| Crystal | Space group | Theory | Result |
|---|---|---|---|
| SrCaNi₄Si₂ | P6̄m2 | r2SCAN | shear modulus 40.3 GPa; Young's modulus 105 GPa; Poisson ratio 0.30; density 4.96 g/cm³; hydrostatic bulk modulus 83.5 GPa; universal anisotropy index 2.2 |
| Pd₈GaSi₂ | C2/m | r2SCAN | absorption of a small sphere in water (400 to 700 nm) 19 μm²/μm³; absorption of a small sphere in water (700 to 1350 nm) 6.8 μm²/μm³ |